{"formula": "C13H8N4S4", "sg": "C2/c", "xc": "HSE06", "theoretical band gap [eV]": 3.20}
{"formula": "FeTeSe", "sg": "Pmn21", "xc": "r2SCAN", "states at the Fermi level per eV per atom of its element (Fe 3d)": 0.51, "states at the Fermi level per eV per atom of its element (Te 5s)": 0.007, "states at the Fermi level per eV per atom of its element (Te 5p)": 0.23, "states at the Fermi level per eV per atom of its element (Se 4p)": 0.14}
{"formula": "Pd7CuAs2", "sg": "I4/mmm", "xc": "r2SCAN", "mean Bader charge (Pd) [e]": -0.10, "mean Bader charge (Cu) [e]": 0.30, "mean Bader charge (As) [e]": 0.19}
{"formula": "PrZn2Al2", "sg": "I4/mmm", "xc": "r2SCAN", "percent change of axes for 1 percent of volume (a)": 0.35, "percent change of axes for 1 percent of volume (c)": 0.30}
{"formula": "MoCuAl2", "sg": "Cmmm", "xc": "r2SCAN", "colour CIELAB (L*)": 78, "colour CIELAB (a*)": -2, "colour CIELAB (b*)": 2, "colour CIELAB (C*)": 3}
{"formula": "amorphous 46.4In2O3-32.1Ga2O3-21.4SnO2 (mol%)", "xc": "r2SCAN", "remark": "a learned potential made the glass", "static dielectric constant": 14.269}
{"formula": "Fm-3m NaCl(100) on P21/c HfO2(111)", "xc": "r2SCAN+rVV10", "work of separation [J/m²]": 0.517, "shortest distance across [Å]": 2.21, "interface dipole [eV]": -1.12}
{"formula": "Pr2BiO2", "sg": "I4/mmm", "case": "(101) slab, outermost layer a half-occupied layer of Bi, subsurface O", "xc": "r2SCAN", "outer atoms move out from slab middle (Bi) [Å]": -0.68}
{"formula": "ScGaTeO6", "sg": "P-31c", "xc": "r2SCAN", "isochoric specific heat at 298 K [J/(g K)]": 0.480}
{"formula": "BiCuO3", "sg": "Pnma", "case": "(001) slab, outermost layer Bi (out of Bi2Cu2), subsurface 2 O, O, BiCu2 (out of Bi2Cu2) and O", "xc": "r2SCAN", "filled surface states above valence top [eV]": 0.16, "empty surface states below conduction bottom [eV]": 0.31, "tensile surface stress averaged over directions [N/m]": 0.1}
{"formula": "Se2S", "sg": "C2", "case": "P on S's site", "xc": "r2SCAN+rVV10 with HSE06 band edges", "transition level above valence band (0/-1) [eV]": 0.82, "transition level below conduction band (0/-1) [eV]": 1.23}
{"formula": "CaLa2In", "sg": "P4/mmm", "xc": "r2SCAN", "colour CIELAB (L*)": 80, "colour CIELAB (a*)": -4, "colour CIELAB (b*)": 4, "colour CIELAB (C*)": 5}